First-principles data

With r2SCAN+rVV10, we obtain for Al2As3Tl (Cmc21) a unit-cell volume (Z = 4) of 595.4 Å³.
Calculations on K2Li8NbO10Ta (P1) with PET-OMat-S (machine-learned potential) yield a unit-cell volume of 248.2 Å³ and a number of formula units Z of 1.
With PBEsol, we obtain for Cl6Na2Pt (Fm-3m) a unit-cell volume of 853.9 Å³, a number of atoms in the cell of 36 and a volume per atom of 23.72 Å³.
With PBEsol, we obtain for CGe7Si2Sn2 (P1) a unit-cell volume of 260.6 Å³, a number of atoms in the cell of 12 and a volume per atom of 21.72 Å³.
With r2SCAN, we obtain for CuFe2Ir9 (P4/mmm) a unit-cell volume (Z = 1) of 165.1 Å³.
With r2SCAN+SOC, we obtain for Bi5Hf4Sb3 (Fmm2) a unit-cell volume (48 atoms) of 1244 Å³ and a volume per atom of 25.91 Å³.
Calculations on BiCl2CuSe (Cmcm) with PET-MAD-S 1.6+D3(BJ) (machine-learned potential) yield a unit-cell volume (20 atoms) of 448.4 Å³.
Calculations on Au2ScZr (P4/mmm) with r2SCAN yield a unit-cell volume of 78.40 Å³ and a number of atoms in the cell of 4.
With r2SCAN, we obtain for Cu2InAlSe4 (I-4) a unit-cell volume of 368.2 Å³ and a number of atoms in the cell of 16.
Calculations on Al2MgO6Sn (P-3m1) with r2SCAN yield a unit-cell volume of 112.7 Å³ and a number of atoms in the cell of 10.
Calculations on NNbPd2Zr3 (Fd-3m) with PBEsol yield a unit-cell volume (Z = 16) of 1829 Å³.
With r2SCAN, we obtain for As3Lu2O12Rb3 (P-1) a unit-cell volume (80 atoms) of 1225 Å³.
With HSE06, we obtain for Fe3Ni2Pt (Cmmm) a unit-cell volume of 150.7 Å³, a number of atoms in the cell of 12 and a volume per atom of 12.56 Å³.
Calculations on tetragonal dysprosium orthoniobate with r2SCAN yield a unit-cell volume (Z = 4) of 295.4 Å³.
Calculations on Hg3Se8Zn5 (Pm) with LDA yield a unit-cell volume of 384.8 Å³, a number of formula units Z of 1 and a volume per atom of 24.05 Å³.
With r2SCAN+D3(BJ), we obtain for C6N6O3 (P21) a unit-cell volume (30 atoms) of 383.6 Å³.
With r2SCAN+U+rVV10, we obtain for MoO7V2 (Cc) a unit-cell volume (Z = 4) of 420.8 Å³ and a volume per atom of 10.52 Å³.
Calculations on orthorhombic perovskite CoF3Na with r2SCAN+U yield a unit-cell volume (Z = 4) of 234.0 Å³.
With r2SCAN+rVV10, we obtain for B3ON2H (Cm) a unit-cell volume of 134.0 Å³, a number of atoms in the cell of 14 and a volume per atom of 9.570 Å³.
With r2SCAN, we obtain for Ba2HgO3 (R-3m) a unit-cell volume (hexagonal axes, Z = 3) of 409.5 Å³.
Calculations on Mg2HfZn3 (P4/mmm) with mBEEF yield a unit-cell volume (Z = 1) of 103.0 Å³.
With r2SCAN+rVV10, we obtain for Ge3NaP3 (Pnma) a unit-cell volume of 589.7 Å³, a number of formula units Z of 4 and a volume per atom of 21.06 Å³.
With PBE, we obtain for Al4O8Si (C2/m) a unit-cell volume (Z = 2) of 254.8 Å³ and a volume per atom of 9.798 Å³.
With PBE, we obtain for LiMgPdH6 (F-43m) a unit-cell volume (Z = 4) of 286.2 Å³ and a volume per atom of 7.950 Å³.